Calculated properties

| crystal | space group | functional | result |
|---|---|---|---|
| Mg2CoGe2 | C2/m | DFT (r2SCAN) | N_3d(E_F) of Co in states/(eV·Co atom) 0.83; N_4s(E_F) of Ge in states/(eV·Ge atom) 0.027; N_4p(E_F) of Ge in states/(eV·Ge atom) 0.31 |
| FeTa2S4 | P-3m1 | r2SCAN+rVV10 | N_3d(E_F) of Fe in states/(eV·Fe atom) 0.81; N_5d(E_F) of Ta in states/(eV·Ta atom) 0.44; N_3p(E_F) of S in states/(eV·S atom) 0.077 |
| V2Pd9Zn | P4/mmm | DFT (r2SCAN) | N_3d(E_F) of V in states/(eV·V atom) 1.46; N_4d(E_F) of Pd in states/(eV·Pd atom) 0.63; N_3d(E_F) of Zn in states/(eV·Zn atom) 0.008 |
| Ir2CuB2 | I4/mmm | DFT (r2SCAN) | N_5d(E_F) of Ir in states/(eV·Ir atom) 0.39; N_3d(E_F) of Cu in states/(eV·Cu atom) 0.26; N_2p(E_F) of B in states/(eV·B atom) 0.13 |
| CaPtAs | I41md | DFT (r2SCAN) | N_3d(E_F) of Ca in states/(eV·Ca atom) 0.15; N_5d(E_F) of Pt in states/(eV·Pt atom) 0.27; N_4s(E_F) of As in states/(eV·As atom) 0.021; N_4p(E_F) of As in states/(eV·As atom) 0.37 |
| Ag2ZnAl | Imm2 | DFT (r2SCAN) | N_4d(E_F) of Ag in states/(eV·Ag atom) 0.031; N_3d(E_F) of Zn in states/(eV·Zn atom) 0.005; N_3p(E_F) of Al in states/(eV·Al atom) 0.27 |
| ScHf2Ru3 | P-3m1 | DFT (r2SCAN) | N_3d(E_F) of Sc in states/(eV·Sc atom) 0.16; N_5d(E_F) of Hf in states/(eV·Hf atom) 0.20; N_4d(E_F) of Ru in states/(eV·Ru atom) 0.17 |
| LaRh2Ga2 | P4/nmm | DFT (r2SCAN) | N_5d(E_F) of La in states/(eV·La atom) 0.52; N_4f(E_F) of La in states/(eV·La atom) 0.073; N_4d(E_F) of Rh in states/(eV·Rh atom) 0.35; N_4s(E_F) of Ga in states/(eV·Ga atom) 0.052; N_4p(E_F) of Ga in states/(eV·Ga atom) 0.37 |